Calculated properties

Calculations on BaZrI6 [C2/m] with r²SCAN+rVV10 yield a mean Bader atomic volume of barium of 30.0 Å^3, a mean Bader atomic volume of zirconium of 14.2 Å^3 and a mean Bader atomic volume of iodine of 51.6 Å^3.

Calculations on RhAuBi4 [C2/c] with r²SCAN+rVV10 yield a mean Bader atomic volume of rhodium of 18.4 Å^3, a mean Bader atomic volume of gold of 26.4 Å^3 and a mean Bader atomic volume of bismuth of 28.2 Å^3.

Calculations on CrPd9Sb2 [P4/mmm] with r²SCAN yield a mean Bader atomic volume of chromium of 11.2 Å^3, a mean Bader atomic volume of palladium of 16.0 Å^3 and a mean Bader atomic volume of antimony of 16.9 Å^3.

Calculations on CaAu2Zn [Pnma] with r²SCAN yield a mean Bader atomic volume of calcium of 13.5 Å^3, a mean Bader atomic volume of gold of 26.1 Å^3 and a mean Bader atomic volume of zinc of 15.2 Å^3.

With r²SCAN, we obtain for Co2Pd6Cu [Fmmm] a mean Bader atomic volume of cobalt of 10.7 Å^3, a mean Bader atomic volume of palladium of 15.5 Å^3 and a mean Bader atomic volume of copper of 10.9 Å^3.

With r²SCAN, we obtain for Ta6NiSn2 [P-62m] a mean Bader atomic volume of tantalum of 17.1 Å^3, a mean Bader atomic volume of nickel of 14.6 Å^3 and a mean Bader atomic volume of tin of 22.4 Å^3.

With r²SCAN, we obtain for Ni7Ir [Fm-3m] a mean Bader atomic volume of nickel of 10.5 Å^3 and a mean Bader atomic volume of iridium of 15.9 Å^3.

With r²SCAN, we obtain for Sc3Pt2 [R-3] a mean Bader atomic volume of scandium of 11.9 Å^3 and a mean Bader atomic volume of platinum of 32.6 Å^3.

Calculations on NbAlB4 [P6/mmm] with r²SCAN yield a mean Bader atomic volume of niobium of 11.9 Å^3, a mean Bader atomic volume of aluminum of 4.2 Å^3 and a mean Bader atomic volume of boron of 9.3 Å^3.

Calculations on AgGa6Sn [P-1] with r²SCAN yield a mean Bader atomic volume of silver of 20.2 Å^3, a mean Bader atomic volume of gallium of 18.6 Å^3 and a mean Bader atomic volume of tin of 24.6 Å^3.

Calculations on TmRhSn [P-62m] with r²SCAN yield a mean Bader atomic volume of thulium of 15.1 Å^3, a mean Bader atomic volume of rhodium of 22.9 Å^3 and a mean Bader atomic volume of tin of 22.6 Å^3.

Calculations on TiCuSi2 [I4/mmm] with r²SCAN yield a mean Bader atomic volume of titanium of 10.0 Å^3, a mean Bader atomic volume of copper of 12.2 Å^3 and a mean Bader atomic volume of silicon of 16.3 Å^3.

Calculations on Mn3OF5 [Cmmm] with r²SCAN+U yield a mean Bader atomic volume of manganese of 9.4 Å^3, a mean Bader atomic volume of oxygen of 14.2 Å^3 and a mean Bader atomic volume of fluorine of 13.8 Å^3.

Calculations on CaAl11 [I41/amd] with r²SCAN yield a mean Bader atomic volume of calcium of 15.1 Å^3 and a mean Bader atomic volume of aluminum of 18.4 Å^3.

With r²SCAN+rVV10, we obtain for PbY2I2 [R-3m] a mean Bader atomic volume of lead of 43.8 Å^3, a mean Bader atomic volume of yttrium of 17.2 Å^3 and a mean Bader atomic volume of iodine of 49.1 Å^3.

With r²SCAN, we obtain for Sc6ZrAl [Cmmm] a mean Bader atomic volume of scandium of 17.1 Å^3, a mean Bader atomic volume of zirconium of 42.4 Å^3 and a mean Bader atomic volume of aluminum of 38.2 Å^3.